Calculated properties

When the interface between Ir(001) and MgF2(100) (rutile type) is calculated with r2SCAN+rVV10 (remark: this method failed a lab check: a work of adhesion's change between two substrates), the separation work is 0.44 J/m2, the adhesion energy Wad (capped at twice the metal's surface energy) is 0.44 J/m2 and the Young contact angle θY is 151 deg.